Simulation summary

compound & space group & system & method & remark & result \\
\hline
triclinic Na$_{3}$H$_{5}$Se$_{4}$O$_{16}$ & P$\bar{1}$, #2 & - & r2SCAN meta-GGA & - & splitting of the top two valence bands 0.00 eV \\
tetragonal SnAl$_{2}$Pt$_{9}$ & P4/mmm, #123 & - & r2SCAN meta-GGA & - & mean ε2 over 800–2500 nm (interband only, no Drude term) 26 \\
Ag3NbSe2S2 & Cmm2 & - & r²SCAN+rVV10 & - & volume per atom 27.7 A^3/atom \\
monoclinic Cu$_{3}$Au$_{2}$Pt & C2/m, #12 & Pt$_{Au}^{0}$ (site 2 of 3), supercell size: 36 atoms, reference: pure elements & PET-OMat-S (machine-learned potential) & - & defect formation enthalpy ΔH$_{f}$ -0.15 eV \\
Ba7IrAu3 & Cm & - & r2SCAN meta-GGA & - & Ba 5p orbital occupancy per atom 6.0; barycentre of the filled part of the Ba 5p band referenced to the Fermi energy -14.36 eV; Ir 5d orbital occupancy per atom 8.8; barycentre of the filled part of the Ir 5d band referenced to the Fermi energy -2.01 eV; Au 5d orbital occupancy per atom 9.9; barycentre of the filled part of the Au 5d band referenced to the Fermi energy -4.60 eV \\
orthorhombic AuPt$_{3}$ & Cmmm, #65 & - & DFT-LDA & - & volume per atom 15.2 A^3/atom \\
monoclinic AmO$_{2}$H$_{2}$Cl & P2$_{1}$/m, #11 & - & r2SCAN meta-GGA & - & DOS effective mass m$_{d}$* of the conduction band 21 m_0; N$_{c}$ at 300 K 2.3e+21 cm^-3; E(next same-spin CB) − E(lowest CB) 0.00 eV; density of states effective mass of holes 28 m_0; N$_{v}$ at 300 K 3.7e+21 cm^-3; ΔE to next VB (same spin) 0.00 eV \\
tetragonal AlMnNi$_{2}$ & I4/mmm, #139 & - & r2SCAN meta-GGA & - & electric field gradient V$_{zz}$ at Ni -2.48 ×10²¹ V/m²; Ni-site field-gradient asymmetry parameter 0.00; unsigned quadrupole coupling constant (QCC) of Ni 9.70 MHz; highest ν$_{NQR}$(Ni) 4.85 MHz; electric field gradient V$_{zz}$ at Mn 0.08 ×10²¹ V/m²; Mn-site field-gradient asymmetry parameter 0.00 \\
monoclinic PtLa$_{4}$N$_{2}$Te$_{2}$ & C2/m, #12 & - & r²SCAN+rVV10 & - & average Bader charge of La 1.76 e; average Bader charge of Pt -1.25 e; average Bader charge of N -1.66 e; average Bader charge of Te -1.23 e \\
monoclinic AgCuCa$_{3}$ & P2$_{1}$/m, #11 & - & r2SCAN meta-GGA & - & superconducting critical temperature T$_{c}$ at μ* = 0.10 0.00 K; superconducting critical temperature T$_{c}$ at μ* = 0.16 0.00 K \\
AgCd2InS4 & I-42m & (110) surface & r²SCAN+rVV10 & - & γ$_{surf}$ 0.58 J m-2 \\
monoclinic AlIn$_{2}$ & C2/m, #12 & using the In$_{2}$Sn cell parameters & PET-OMAD-S (machine-learned potential) & doubtful: it relaxed to a cell whose proportions differ from the given one's by over 8%; without LO-TO splitting & highest phonon wavenumber at q = 0 (without LO–TO splitting) 153 1/cm \\
trigonal ordered Cd$_{0.2}$Zn$_{0.8}$Te & P3m1, #156 & - & HSE06 hybrid DFT & - & calculated direct gap E$_{g}$^dir 1.81 eV \\
tetragonal AgRuZr$_{2}$ & P4/mmm, #123 & - & r2SCAN meta-GGA & - & ρλ along the worst axis 15.0 ×10⁻¹⁶ Ω m² \\
trigonal Bi$_{2}$KCs$_{2}$Br$_{9}$ & P$\bar{3}$m1, #164 & - & r²SCAN shifted to the HSE06 gap + spin-orbit coupling & - & static index of refraction (electronic only) 2.12; high-frequency dielectric constant 4.50; RI at 589 nm 2.37; long-wavelength Δn 0.006; optical birefringence at 589 nm 0.006; direct optical absorption onset E$_{onset}$ at 1 μm⁻¹ 2.44 eV \\
monoclinic SnNa$_{2}$KF$_{8}$ & P2/m, #10 & - & r2SCAN meta-GGA & - & hole mass 13° off the bc-plane normal 33 m_0 \\